First-principles data

compound, symmetry, functional, highest mode slope [cm-1/GPa], highest mode Gruneisen parameter, least Gruneisen parameter of modes from 50 cm-1, bulk modulus [GPa]
orthorhombic TiS3, No. 63, r2SCAN+rVV10, -0.6, -0.04, -0.13, 37
Sr3GeO, Pnma, r2SCAN+rVV10, 9.8, 1.34, -0.1, 51